Within vdW-DF-cx, zincblende mercury(II) telluride is found to have a unit cell volume of 279.4 Å³ and a number of formula units Z of 4.
CdPbO3 in R-3 was studied in PBEsol, where its conventional cell volume (hexagonal axes, Z = 6) equals 418.4 Å³.
Within PBEsol, Pt2IBr3 in P1 is found to have a cell volume of 345.2 Å³ and a number of formula units Z of 2.
Within PBEsol, Cs4CuAg3O4 in Fmm2 is found to have a volume of the unit cell (Z = 4) of 1228 Å³.
Within optB88-vdW, C14 zirconium dialuminide in P6_3/mmc is found to have a conventional cell volume (Z = 4) of 212.2 Å³ and a volume per atom of 17.68 Å³.
Ta3Fe2Cu in P4/mmm was studied in PBEsol, where its volume of the conventional unit cell equals 85.36 Å³ and its number of formula units Z equals 1.
Within r²SCAN+rVV10, Tl2Hg3Cd5Te9 in Cm is found to have a unit cell volume (Z = 2) of 1305 Å³.
Mg2V2Rh5Al in R-3m was studied in r²SCAN, where its unit cell volume (hexagonal axes) equals 419.4 Å³ and its number of formula units Z equals 3.
vanadium(IV) selenide (VSe2) in P-3m1 was studied in PBE+D3(BJ), where its conventional cell volume (Z = 1) equals 56.26 Å³ and its volume per atom equals 18.75 Å³.
CoAu2O2 in P-3m1 was studied in r²SCAN, where its cell volume (5 atoms) equals 61.50 Å³ and its volume per atom equals 12.30 Å³.
Within r²SCAN+D3(BJ), Zr4RhIn in P4/mmm is found to have a unit cell volume of 124.7 Å³ and a number of atoms in the cell of 6.
Within r²SCAN, In3N2P in P31m is found to have a unit cell volume (Z = 2) of 223.0 Å³.
Zr3Zn2O in P4_132 was studied in r²SCAN, where its unit cell volume equals 387.8 Å³, its number of formula units Z equals 4 and its volume per atom equals 16.16 Å³.
filled skutterudite LaOs4Sb12 was studied in PBE, where its unit cell volume equals 837.7 Å³, its number of formula units Z equals 2 and its volume per atom equals 24.64 Å³.
Within r²SCAN, Pd4Al3Ge in Im-3m is found to have a conventional cell volume (16 atoms) of 230.4 Å³.
ZrTa4N in I4/mmm was studied in r²SCAN, where its unit-cell volume (12 atoms) equals 197.4 Å³.
Cs2TlAs in P21/m was studied in PET-OMat-S (machine-learned potential), where its volume of the conventional unit cell (Z = 2) equals 356.5 Å³ and its volume per atom equals 44.56 Å³.
rhodium(III) fluoride (RhF3) in R-3c was studied in AM05, where its volume of the unit cell (hexagonal axes) equals 278.8 Å³ and its number of atoms in the cell equals 24.
Al2N in I4_1/amd was studied in PBEsol, where its cell volume V (Z = 4) equals 137.1 Å³.
Li2PtSi in P4/nmm was studied in r²SCAN, where its conventional cell volume (Z = 2) equals 108.6 Å³ and its volume per atom equals 13.57 Å³.
Y(HCO2)3 in R3m was studied in r²SCAN, where its cell volume V (hexagonal axes, 39 atoms) equals 368.5 Å³.
Within PBE, MgHgSe10 in C2/m is found to have a unit cell volume (24 atoms) of 640.2 Å³.
Within PBEsol, HfAgSi in P-6m2 is found to have a unit cell volume (Z = 1) of 50.15 Å³.
Cd2HgF6 in Immm was studied in PBEsol, where its unit-cell volume equals 242.2 Å³ and its number of atoms in the cell equals 18.
Within r²SCAN, MgP2 in P4_32_12 is found to have a unit cell volume (24 atoms) of 553.7 Å³ and a volume per atom of 23.07 Å³.
TiRhAl6 in P4/mmm was studied in PET-OMAD-S (machine-learned potential), where its volume of the unit cell equals 119.3 Å³, its number of formula units Z equals 1 and its volume per atom equals 14.91 Å³.
Within r²SCAN, Tl3TeO6 in R3 is found to have a unit cell volume (hexagonal axes) of 978.6 Å³, a number of atoms in the cell of 60 and a volume per atom of 16.31 Å³.
Within r²SCAN, Ca2MoO5 in C2 is found to have a cell volume V (Z = 2) of 240.5 Å³.
Within r²SCAN, PtCo3 in Imm2 is found to have a volume of the unit cell (8 atoms) of 96.47 Å³.
Mg2Hg3ZnS6 in P3m1 was studied in PBEsol, where its conventional cell volume (Z = 1) equals 281.2 Å³.
Within r²SCAN, ZrNiAl2 in Pnma is found to have a unit cell volume of 251.4 Å³ and a number of formula units Z of 4.
HfTiW2C3 in Cm was studied in PBEsol, where its cell volume V (Z = 2) equals 164.7 Å³.